Simulation summary

Q: What does r²SCAN shifted to the HSE06 gap with spin–orbit coupling give for NaPaF6 (Fm-3m, #225)?
A: The refractive index at long wavelengths is 1.37, the electronic permittivity is 1.88, the refractive index at 589 nm is 1.38, the Abbe number is 69, the onset of direct absorption at 1 per μm is 7.23 eV and the theoretical onset above band gap is 0.60 eV.

Task: estimate the r2SCAN result for Sc3Co8Ga (R3m).
Answer: electrons per atom (filled shells, Sc 3d) 2.0, band centre from the Fermi level (filled shells, Sc 3d) -2.31 eV, electrons per atom (filled shells, Co 3d) 7.8, band centre from the Fermi level (filled shells, Co 3d) -2.67 eV, electrons per atom (filled shells, Ga 4s) 1.3 and band centre from the Fermi level (filled shells, Ga 4s) -7.18 eV

Task: estimate the r²SCAN+U result for Cu2Ti3W(PO4)6 (P1, #1).
Answer: sizes of spin moments (with spin-orbit coupling, W) 0.91 μB and net spin moment (with spin-orbit coupling) 1.96 μB per formula unit

Q: What does r2SCAN give for La2N2Se (C2/c)?
A: The volume is 20.1 Å³/atom.

Task: estimate the r2SCAN result for Pt2InSi2 (C2/m, #12).
Answer: reflectance (450 nm) 49 %, reflectance (550 nm) 52 %, reflectance (633 nm) 48 % and reflectance (650 nm) 48 %

Task: estimate the r2SCAN result for RbAu4In2 (I4/mcm).
Answer: bulk modulus 64 GPa

Task: estimate the HSE06 result for C12H32Cl2CuN4O8 (P-1, #2).
Answer: theoretical least direct gap 4.72 eV

Q: What does r2SCAN give for V2W3 (P-1, #2)?
A: The shear modulus is 94.6 GPa, the Young's modulus is 254 GPa, the Poisson ratio is 0.34, the density is 14.6 g/cm³, the hydrostatic bulk modulus is 270 GPa and the universal anisotropy index is 0.34.

Q: What does G0W0 from r²SCAN give for h-terbium indate (structure relaxed at the r²SCAN level) (remark: 4f levels left out)?
A: The theoretical least direct gap is 4.22 eV.

Task: estimate the r²SCAN+rVV10 with HSE06 band edges result for F substituting for S (F_S) in germanium(II) sulfide (P2_1/m, #11) (in the growth limit that most favours this defect) (remark: The perfect crystal gains by a distortion that a defect or a carrier set off in another calculation, so it is probably unstable at 0 K, and these numbers are for the undistorted form).
Answer: formation energy with Fermi level at valence band top (charge +1) 0.84 eV, formation energy with Fermi level at valence band top (charge 0) 1.28 eV, formation energy with Fermi level at valence band top (charge -1) 1.49 eV, formation energy with Fermi level at valence band top (charge -2) 2.19 eV and formation energy with Fermi level at valence band top (charge -3) 3.01 eV

Task: estimate the r2SCAN result for CaMg2CrN4 (Pmn2_1, #31) (remark: signs depend on the cell's orientation).
Answer: Pockels coefficient (r33) 1.83 pm/V, Pockels coefficient (r13) -1.12 pm/V, Pockels coefficient (r51) -0.77 pm/V, Pockels coefficient (r23) -0.11 pm/V and Pockels coefficient (r42) 0.02 pm/V

Task: estimate the HSE06 result for Tl2CaF4 (I4/mmm).
Answer: theoretical band gap 5.02 eV

Task: estimate the r2SCAN result for Mg4Rh2Cu (R-3m).
Answer: theoretical band gap 0.00 eV

Q: What does r2SCAN give for LaScGe (P4/nmm, #129)?
A: The site moments (La) is 0.35 μB, the site moments (Sc) is 0.51 μB and the site moments (Ge) is -0.05 μB.

Q: What does r2SCAN give for Ni11AsSi4 (Ama2, #40) (dopants far apart)?
A: The shortest distance between the two As atoms is 4.339 Å.

Q: What does r²SCAN+rVV10 give for Rb3Os2Br9 (P6_3/mmc, #194)?
A: The shear modulus is 9.3 GPa, the Young's modulus is 23.9 GPa, the Poisson ratio is 0.28, the density is 5.39 g/cm³, the hydrostatic bulk modulus is 18.3 GPa and the universal anisotropy index is 0.55.

Q: What does r2SCAN give for PtPb (21-30) (P6_3/mmc, #194)?
A: The work function is 4.29 eV.

Task: estimate the r2SCAN result for Tl6TeO12 (R-3, #148) (T = 600 K).
Answer: frequency below which heat is carried (50%) 36 cm-1 and frequency below which heat is carried (90%) 270 cm-1

Task: estimate the r2SCAN result for BaB2C2 (P4/mbm, #127).
Answer: energy of formation -0.30 eV/atom

Q: What does r²SCAN+rVV10 with HSE06 band edges give for Sn substituting for Sb (Sn_Sb) in K2AgSb (Cmcm, #63)?
A: The transition level above valence band (0/-1) is 1.03 eV and the transition level below conduction band (0/-1) is 0.66 eV.

Task: estimate the r2SCAN result for BaCu3Ga5 (P2_1/m, #11).
Answer: volume 17.6 Å³/atom

Task: estimate the r²SCAN+rVV10 result for C13H12O5 (P2_1, #4).
Answer: energy above hull 239 meV/atom, cohesive energy 5.07 eV/atom and density 1.52 g/cm³

Q: What does r2SCAN give for NiPd3Pt12 (P4/mmm, #123)?
A: The cohesive energy is 5.37 eV/atom, the density is 18.87 g/cm³ and the formation energy with spin-orbit coupling is -0.045 eV/atom.

Q: What does r2SCAN give for Fe3Pd4Cu (P4/mmm)?
A: The field gradient Vzz (Cu) is -0.65 ×10²¹ V/m², the field gradient's asymmetry (Cu) is 0.00, the quadrupole coupling size (Cu) is 3.47 MHz and the highest NQR line (Cu) is 1.73 MHz.